Calculated properties

We ran DFT-r2SCAN on Mg8InGa2 (space group C2/m) and found that its E_f is -0.10 eV atom⁻¹. We ran AM05 on In₂Au₄AsBi (space group I4/mmm, tetragonal) (remark: doubtful: it includes the strain energy of another functional's geometry) and found that its E_f is 0.00 eV atom⁻¹. We ran r²SCAN+U on Sr2NiPoO6 (space group C2/m) and found that its E_f is -1.99 eV atom⁻¹. We ran revPBE+D3 on InTbO₃ (space group P6₃cm, hexagonal) and found that its E_f is -2.55 eV atom⁻¹. We ran DFT-r2SCAN on Pt8Te (space group I4/mmm) and found that its E_f is 0.03 eV atom⁻¹. We ran DFT-r2SCAN on Pt₂Rb₃CsH₄ (space group Amm2, orthorhombic) and found that its E_f is -0.37 eV atom⁻¹. We ran DFT (LDA) on Y2PtTe (space group R-3m) (remark: doubtful: it includes the strain energy of another functional's geometry) and found that its E_f is -1.25 eV atom⁻¹. We ran r²SCAN+rVV10 on C₃H₄N₆O₂ (space group P2₁/c, monoclinic) and found that its E_f is 0.08 eV atom⁻¹.